Computed values

Au4 Cu1 Si1 (Cmmm)
functional: PBEsol
minimum optical phonon frequency ω_min at the Γ point (imaginary modes negative): 54.64 1/cm

Bi2 O3 (R-3c)
functional: r2SCAN
remark: doubtful
minimum optical phonon frequency ω_min at the Γ point (imaginary modes negative): 73.86 1/cm